According to r²SCAN, Er2NiGe6 [Amm2] has a volume of the conventional unit cell (18 atoms) of 337.1 Å³. At the HSE06 level, Pd7Li [Fm-3m] shows a cell volume (32 atoms) of 467.3 Å³. At the r²SCAN+rVV10 level, C13H12ClN3O4 [C2/c] shows a volume of the conventional unit cell of 1251 Å³ and a number of atoms in the cell of 132. According to PBEsol, CdZnGeS4 [I-4] has a unit-cell volume (14 atoms) of 302.5 Å³. At the PET-OMat-S (machine-learned potential) level, B2 PtAl shows a volume of the unit cell of 29.52 Å³ and a number of atoms in the cell of 2. At the r²SCAN+rVV10 level, C26H26Cl4P2W [P-1] shows a conventional cell volume (59 atoms) of 639.0 Å³. According to r²SCAN, ZrMn6Si6 [P6/mmm] has a cell volume of 168.9 Å³ and a number of formula units Z of 1. At the r²SCAN level, MnFeSi5 [Amm2] shows a unit-cell volume (112 atoms) of 1467 Å³. At the MACE-MPA-0 (machine-learned potential) level, CdTiSeO6 [P312] shows a volume of the unit cell of 108.3 Å³, a number of atoms in the cell of 9 and a volume per atom of 12.03 Å³. At the optB86b-vdW level, Ca2AsSb2 [Immm] shows a conventional cell volume (10 atoms) of 268.8 Å³. At the r²SCAN+D3(BJ) level, Hf3TiS2Se6 [P3m1] shows a unit cell volume of 283.1 Å³ and a number of formula units Z of 1. According to PBEsol, Na4IrO4 [I4/m] has a unit cell volume (18 atoms) of 236.4 Å³. According to r²SCAN, Mn3OF5 [C2/m] has a unit cell volume (36 atoms) of 442.8 Å³ and a volume per atom of 12.30 Å³. According to PET-OMAD-S (machine-learned potential), Sb4SeTe5 [Imm2] has a unit cell volume of 595.9 Å³ and a number of formula units Z of 2. At the WC level, Zr2AgNi3In2 [P-4m2] shows a unit cell volume of 129.4 Å³, a number of atoms in the cell of 8 and a volume per atom of 16.17 Å³. According to PET-OMat-S (machine-learned potential), TiBrCl [Fddd] has a conventional cell volume (Z = 16) of 1096 Å³ and a volume per atom of 22.83 Å³. According to PBEsol, Cs2CrF5 [P4/mmm] has a unit cell volume (Z = 1) of 167.3 Å³. At the PBEsol level, ordered NiP0.5As0.5 [P-6m2] shows a conventional cell volume of 51.90 Å³ and a number of atoms in the cell of 4. At the optB88-vdW level, Na2BaSrAs2 [P-4m2] shows a volume of the conventional unit cell of 198.6 Å³, a number of formula units Z of 1 and a volume per atom of 33.09 Å³. At the r²SCAN+rVV10 level, rock-salt BaO [Fm-3m] shows a cell volume (8 atoms) of 168.0 Å³ and a volume per atom of 21.00 Å³. According to HSE06, Sn3Ge2Pb [I-4m2] has a conventional cell volume (Z = 2) of 380.8 Å³. At the r²SCAN level, beta-SnTe shows a conventional cell volume of 257.0 Å³, a number of atoms in the cell of 8 and a volume per atom of 32.13 Å³. At the r²SCAN level, TiPd9Bi2 [P4/mmm] shows a unit cell volume (12 atoms) of 197.2 Å³. According to r²SCAN+U, Li5Fe3O8 [F222] has a unit cell volume (Z = 4) of 556.2 Å³.